Calculated properties

* RhPt2 in I4/mmm: PBEsol+DMFT calculated band gap 0.00 eV
* Tm4RhAg in F-43m: r2SCAN meta-GGA (remark: 4f moments left out) magnetic moment 0.00 μB per atom